Computed values

Tm3MgPt12 (space group P4/mmm) | r2SCAN meta-GGA | volume of the unit cell (16 atoms) 261.0 Å³
Cu2HgCl2Br2 (space group C2) | HSE06 hybrid DFT | unit cell volume 379.6 Å³ | number of atoms in the cell 14
Rh2Pd3 (space group R-3m) | r2SCAN meta-GGA | unit cell volume (hexagonal axes, Z = 3) 217.2 Å³
VMoGe2Si2 (space group F222) | GGA-PBE | volume of the conventional unit cell 342.8 Å³ | number of formula units Z 4 | volume per atom 14.28 Å³
L12 Pd3Sn (space group Pm-3m) | PET-OMATPES (a learned potential that was trained on r2SCAN), at its own relaxed structure and not DFT's | volume of the unit cell 64.36 Å³ | number of atoms in the cell 4
RhTe3 (space group Pnnm) | r2SCAN+rVV10 | cell volume V (Z = 4) 412.2 Å³
CdGa4Sb4Se (space group R3m) | HSE06+D3 | cell volume V (hexagonal axes, Z = 3) 830.7 Å³
berlinite-type gallium phosphate | GGA-PBEsol | unit cell volume (18 atoms) 233.2 Å³ | volume per atom 12.96 Å³
Sn2ZrSe4Te2 (space group P-3m1) | vdW-DF2 | unit cell volume (9 atoms) 289.0 Å³ | volume per atom 32.12 Å³
MnTa6C3S6 (space group C2/m) | r2SCAN meta-GGA | unit cell volume 503.4 Å³ | number of formula units Z 2
wolframite-type scandium niobate (space group P2/c) | SevenNet-l3i5 (machine-learned potential) | unit cell volume (Z = 2) 145.1 Å³ | volume per atom 12.09 Å³
Sn2SiGe (space group P6_3mc) | MACE-MPA-0 (machine-learned potential) | volume of the unit cell 223.9 Å³ | number of formula units Z 2
In3AlNAs3 (space group P3m1) | GGA-PBEsol | unit cell volume 186.9 Å³ | number of formula units Z 1 | volume per atom 23.37 Å³
Ba2Mg3Si4 (space group C2/m) | r2SCAN meta-GGA | cell volume 874.1 Å³ | number of atoms in the cell 36
gallium niobate (space group C2/m) | r2SCAN meta-GGA | conventional cell volume (Z = 4) 298.6 Å³ | volume per atom 12.44 Å³
gupeiite (triiron silicide) | r2SCAN meta-GGA | unit cell volume (Z = 4) 177.9 Å³
K2MgBr2I2 (space group I4/mmm) | HSE06 hybrid DFT | cell volume (Z = 2) 507.2 Å³ | volume per atom 36.23 Å³
Li4MgIn2GeTe2S6 (space group P2) | r2SCAN+rVV10 | conventional cell volume 376.2 Å³ | number of atoms in the cell 16
RbNa4AuP2 (space group R-3m) | r2SCAN meta-GGA | cell volume V (hexagonal axes, 24 atoms) 617.1 Å³ | volume per atom 25.71 Å³
Hf6InN (space group R-3) | r2SCAN meta-GGA | unit cell volume (hexagonal axes, Z = 3) 471.4 Å³
BaSr2CaTe4 (space group Cmmm) | HSE06 hybrid DFT | cell volume 602.4 Å³ | number of atoms in the cell 16
α-V2O5 (space group Pmmn) | rev-vdW-DF2 | unit cell volume 179.2 Å³ | number of atoms in the cell 14
AgBSe2 (space group I-42d) | r2SCAN meta-GGA | volume of the conventional unit cell (16 atoms) 305.8 Å³
TiCu4 (space group I4/m) | AM05 | unit-cell volume 121.6 Å³ | number of formula units Z 2 | volume per atom 12.16 Å³
C11H6AgNO4 (space group P-1) | r2SCAN+rVV10 | cell volume (46 atoms) 451.3 Å³ | volume per atom 9.810 Å³
indium(III) telluride (space group Imm2) | GGA-PBE | cell volume (10 atoms) 382.4 Å³
GaAl3As4 (space group Pm) | PET-OMAD-S (machine-learned potential) | volume of the conventional unit cell 182.9 Å³ | number of atoms in the cell 8
PdPtGe2Se2 (space group P2_1) | r2SCAN+rVV10 | conventional cell volume 221.2 Å³ | number of formula units Z 2
ZrTi3O8 (space group C222) | PBE+U | conventional cell volume 305.8 Å³ | number of formula units Z 2
Ti4Fe6CoAl (space group P-3m1) | r2SCAN meta-GGA | unit cell volume 159.8 Å³ | number of formula units Z 1 | volume per atom 13.32 Å³
V2Fe2O3F9 (space group P1) | PBE+U | volume of the unit cell (16 atoms) 223.4 Å³
B3NP2 (space group Imm2) | AM05 | cell volume V (12 atoms) 113.9 Å³ | volume per atom 9.492 Å³